Computed values

We ran r2SCAN+rVV10 on rhombohedral AlCr2O6V in R3 and found that its cell volume V (hexagonal axes, Z = 3) is 282.0 Å³.
We ran r2SCAN+U+rVV10 on monoclinic F8MnSb in C2/c and found that its cell volume V is 510.0 Å³, its number of formula units Z is 4 and its volume per atom is 12.75 Å³.
We ran r2SCAN+rVV10 on monoclinic Np2Rb3Se6Tl in C2/m and found that its cell volume V (24 atoms) is 775.2 Å³.
When trigonal AsF2O6PTi in P3m1 is calculated with rVV10, the cell volume V is 149.2 Å³, the number of formula units Z is 1 and the volume per atom is 13.57 Å³.